Calculated properties

Task: estimate the r2SCAN+rVV10 result for cubic cadmium sulfide (111)A/rhombohedral molybdenum disulfide (0001).
Answer: W_sep 0.36 J/m^2, minimum distance across the interface d_min 3.16 Å and interface dipole Δ 0.19 eV

Q: What does DFT-r2SCAN give for NaBaP3O9 (P212121) (at 600 K)?
A: The median vg (heat carriers) is 2.2 km/s.

Q: What does DFT-r2SCAN give for Ba2CaLa (P4mm)?
A: The lightness (L*) is 80, the CIELAB red-green coordinate a* is -3, the b* value is 5 and the chroma in the CIE L*a*b* colour space is 6.

Task: estimate the r2SCAN with HSE06 band edges result for Er at a substitutional site in carbon (Fd-3m).
Answer: 0–0 transition energy for electron capture starting from charge state 0 2.82 eV, average phonon energy ⟨ħω⟩ for electron trapping at a defect of charge 0 67 meV and photoluminescence linewidth at 300 K for recombination of a conduction-band electron with the defect in charge state 0 0.39 eV

Q: What does DFT-HSE06 give for TlInSiF6 (P3m1)?
A: The theoretical minimum vertical gap between the valence and conduction bands is 5.04 eV, the theoretical band gap with SOC is 4.64 eV and the theoretical smallest same-k valence-to-conduction gap with SOC is 4.69 eV.

Task: estimate the DFT-PBEsol result for Cd2Te3Zn (P3m1) (-0.5% (0001) biaxial strain).
Answer: lowest q = 0 optical phonon frequency ν_opt (minus sign if imaginary) 26.65 1/cm

Task: estimate the DFT-r2SCAN result for BaCl8Ga2Hg (R-3).
Answer: non-SOC r2SCAN band gap 2.94 eV

Q: What does r2SCAN+D3(BJ) give for krypton (P63/mmc)?
A: The hole effective mass (harmonic mean over directions) is 2.257 m₀.

Task: estimate the r2SCAN + SOC result for conduction electrons in rock-salt lead telluride (Fm-3m) (remark: The undoped crystal's own electrons and holes change the coefficient by 10 μV/K or more up to 10¹⁸ per cm³ at 300 K, up to 10¹⁹ at 600 K and up to 10¹⁹ at 900 K, and the second set's often at heavier doping and lower temperature too. Those values hang on the gap, and on giving electrons and holes the same relaxation time. r2SCAN usually makes a gap too narrow. HSE06 gives these bands a gap of 0.19 eV).
Answer: thermoelectric power at 600 K and a carrier density of 1e+18 cm⁻³ -51 μV K⁻¹, thermoelectric power at 600 K and a carrier density of 1e+19 cm⁻³ -150 μV K⁻¹ and thermoelectric power at 600 K and a carrier density of 1e+20 cm⁻³ -87 μV K⁻¹

Task: estimate the DFT-r2SCAN result for O12Y4Zr3 (P1) (remark: signs depend on the cell's orientation).
Answer: piezoelectric strain coefficient d11 -0.1 pC/N, piezoelectric strain coefficient d12 1.2 pC/N, piezoelectric strain coefficient d13 -0.4 pC/N, piezoelectric strain coefficient d14 -0.4 pC/N, piezoelectric strain coefficient d15 -0.4 pC/N and piezoelectric strain coefficient d16 -1.2 pC/N

Task: estimate the r2SCAN + SOC result for conduction electrons in Ba2OSe (P4/nmm).
Answer: thermoelectric power at 300 K and a carrier density of 1e+18 cm⁻³ -409 μV K⁻¹, thermoelectric power at 300 K and a carrier density of 1e+19 cm⁻³ -218 μV K⁻¹ and thermoelectric power at 300 K and a carrier density of 1e+20 cm⁻³ -73 μV K⁻¹

Q: What does DFT-HSE06 give for a Pt-on-Zr substitution in a-O-Zr (33.3 at.% Zr, balance O) (site-averaged) (remark: this method missed its lab check; a learned potential made the glass; often inside a band)?
A: The vertical charge transition level above the VBM, charge -3 to -4 is 5.25 eV and the vertical (Franck–Condon) -3 → -4 transition level below the CBM is 0.01 eV.